First-principles data

| crystal | symmetry | system | functional | remark | result |
|---|---|---|---|---|---|
| yttria (Y2O3) | - | Ga–vacancy pair moving on the Y sublattice, bixbyite, -3 charge state | RPA+ on HSE06's orbitals | this method missed its lab check | Em (3D) 2.40 eV |
| zinc(II) oxide (ZnO) | - | Ga–vacancy pair moving on the Zn sublattice, wurtzite, -1 charge state | CCSD(T) embedded in RPA+ | this method missed its lab check | Em in the (0 0 1) plane 1.59 eV |
| zinc telluride (ZnTe) | - | interstitial Hf (Hf_i) diffusion, zinc-blende, +2 charge state | HSE06 hybrid DFT | this method missed its lab check | Em (3D) 0.89 eV |
| chalcopyrite silver indium diselenide | I-42d, tetragonal | Ag vacancy diffusion, ion charge: 1, path: the easiest | HSE06 on a learned potential's paths | - | diffusion barrier 0.60 eV |
| calcium metatantalate (CaTa2O6) | Pnma, orthorhombic | Ca vacancy diffusion, ion charge: 2, path: the easiest | HSE06 on a learned potential's paths | - | diffusion barrier 3.04 eV |
| Ni3N | P6322 | N migration by the vacancy mechanism, path: the easiest | r²SCAN on a learned potential's paths | - | diffusion barrier 1.26 eV |
| Ir | Fm-3m | Ag migration by the vacancy mechanism, fcc, on Ir's site, paired with a vacancy of Ir | r2SCAN meta-GGA | - | Em (3D) 2.69 eV; energy of the highest-lying transition state in which the impurity atom moves 1.07 eV; diffusional activation energy 4.09 eV; E_form(vacancy) 1.58 eV; solute-vacancy binding energy (positive = attractive) 0.18 eV |
| SrIrO4 | C2/c | Sr migration by the vacancy mechanism, charge: 2, path: the easiest | r²SCAN on a learned potential's paths | - | diffusion barrier 0.71 eV |
| C | - | B migration by the interstitial mechanism, diamond-cubic, charge +1 | r2SCAN meta-GGA | - | Em (3D) 0.80 eV |
| Ba4HfO6 (barium hafnium oxide) | R-3c, rhombohedral | Ba vacancy diffusion, ion charge: 2, path: the easiest | r²SCAN on a learned potential's paths | - | diffusion barrier 1.85 eV |
| magnesia (MgO) | - | N–vacancy pair moving on the O sublattice, rock-salt, -1 charge state | r2SCAN meta-GGA | this method missed its lab check | Em (3D) 5.23 eV |
| cubic gadolinia | - | O vacancy diffusion, ion charge: -2, path: the easiest | r²SCAN on a learned potential's paths | - | diffusion barrier 0.94 eV |
| aluminum arsenide (AlAs) | - | interstitial W (W_i) diffusion, zinc-blende, neutral | RPA+ on r²SCAN's orbitals | At the highest saddle the closed shell isn't the lowest electronic state; If the spin changes on the way, to 2 unpaired electrons, the barrier in r2SCAN could be as low as 2.65 eV; r2SCAN's gap at that k-point is only 0.43 eV in one structure, and the RPA is unsure at small gaps | Em (3D) 2.95 eV |
| D022 TiAl3 | I4/mmm | Al migration by the interstitial mechanism, path: the easiest | r²SCAN on a learned potential's paths | - | diffusion barrier 1.13 eV |
| ZrN | Fm-3m | P migration by the vacancy mechanism, rock-salt, on N's site, paired with a vacancy of N | r2SCAN meta-GGA | - | Em (3D) 3.83 eV; energy of the highest-lying transition state in which the impurity atom moves 3.83 eV |
| aluminum oxide (Al2O3) | - | interstitial C (C_i) diffusion, θ-phase, -2 charge state | RPA+ on HSE06's orbitals | this method missed its lab check | ΔEm ([0 1 0] direction) 1.26 eV |